Calculated properties

When tetragonal La₂Cu₄GaAl₃ (space group No. 115) is calculated with r²SCAN, the unscreened plasma energy of free electrons is 4.71 eV, the least unscreened plasma energy over polarisations is 4.00 eV, the lowest plasmon is 13.19 eV, the plasmonic quality −ε1/ε2 at 633 nm is 0.17, the sunlight absorbed by an opaque piece is 37 % and the daylight through a 10 nm film is 32 %.

We ran r²SCAN on hexagonal Dy₂RhSi₃ (space group No. 194) and found that its unscreened plasma energy of free electrons is 2.89 eV, its lowest plasmon is 16.35 eV, its sunlight absorbed by an opaque piece is 48 %, its daylight through a 10 nm film is 25 %, its width of hyperbolic range is 0.00 eV and its mean interband ε2 from 800 to 2500 nm is 24.

We ran r²SCAN on trigonal Mg₆Ir₂Au (space group No. 164) and found that its unscreened plasma energy of free electrons is 4.78 eV, its least unscreened plasma energy over polarisations is 4.35 eV, its lowest plasmon is 13.29 eV, its plasmonic quality −ε1/ε2 at 633 nm is 0.28, its sunlight absorbed by an opaque piece is 37 % and its daylight through a 10 nm film is 28 %.

When Ti5Os4Be (space group P4/mmm) is calculated with r²SCAN, the unscreened plasma energy of free electrons is 2.70 eV, the least unscreened plasma energy over polarisations is 2.20 eV, the lowest plasmon is 14.67 eV, the sunlight absorbed by an opaque piece is 46 %, the daylight through a 10 nm film is 11 % and the width of hyperbolic range is 0.00 eV.

When Y2ScInN (space group P4/mmm) is calculated with r²SCAN, the unscreened plasma energy of free electrons is 3.01 eV, the least unscreened plasma energy over polarisations is 2.95 eV, the lowest plasmon is 0.65 eV, the interband onset is 0.86 eV, the width of clear window above plasmon is 0.21 eV and the sunlight absorbed by an opaque piece is 52 %.

We ran r²SCAN on monoclinic La₃Au₂Ge₂ (space group No. 12) and found that its unscreened plasma energy of free electrons is 2.83 eV, its least unscreened plasma energy over polarisations is 2.38 eV, its lowest plasmon is 12.31 eV, its sunlight absorbed by an opaque piece is 49 %, its daylight through a 10 nm film is 29 % and its width of hyperbolic range is 0.00 eV.

We ran r²SCAN on cubic Laves phase HfCr₂ and found that its unscreened plasma energy of free electrons is 1.81 eV, its sunlight absorbed by an opaque piece is 40 %, its daylight through a 10 nm film is 17 % and its mean interband ε2 from 800 to 2500 nm is 47.

We ran r²SCAN on monoclinic Ho₇Au₂Te₂ (space group No. 12) and found that its unscreened plasma energy of free electrons is 2.19 eV, its least unscreened plasma energy over polarisations is 0.83 eV, its lowest plasmon is 14.11 eV, its plasmonic quality −ε1/ε2 at 633 nm is 0.10, its sunlight absorbed by an opaque piece is 51 % and its daylight through a 10 nm film is 39 %.

We ran r²SCAN on half-Heusler ZrNiBi and found that its unscreened plasma energy of free electrons is 4.22 eV, its lowest plasmon is 16.23 eV, its sunlight absorbed by an opaque piece is 55 %, its daylight through a 10 nm film is 24 % and its mean interband ε2 from 800 to 2500 nm is 7.0.

We ran r²SCAN on Zr2NiGa8 (space group P4/mmm) and found that its unscreened plasma energy of free electrons is 4.77 eV, its least unscreened plasma energy over polarisations is 3.45 eV, its lowest plasmon is 15.22 eV, its plasmonic quality −ε1/ε2 at 633 nm is 0.12, its sunlight absorbed by an opaque piece is 35 % and its daylight through a 10 nm film is 21 %.

We ran r²SCAN on rhombohedral ordered LaIn₀.₂₅Al₀.₇₅ (space group No. 166) and found that its unscreened plasma energy of free electrons is 3.10 eV, its least unscreened plasma energy over polarisations is 2.99 eV, its lowest plasmon is 11.84 eV, its plasmonic quality −ε1/ε2 at 633 nm is 0.19, its sunlight absorbed by an opaque piece is 38 % and its daylight through a 10 nm film is 18 %.

When NiPt2 (space group Cmcm) is calculated with r²SCAN, the unscreened plasma energy of free electrons is 5.26 eV, the least unscreened plasma energy over polarisations is 4.47 eV, the plasmonic quality −ε1/ε2 at 633 nm is 0.75, the sunlight absorbed by an opaque piece is 25 %, the daylight through a 10 nm film is 17 % and the width of hyperbolic range is 0.00 eV.